Computed values

NiAlO₂ (No. 11), double counting: following, bands: r2scan, kelvin: 600
functional: r²SCAN+DMFT at 600 K
relative contribution of one type of magnetic ion to the states at the poorer band edge (DMFT): 0.00 %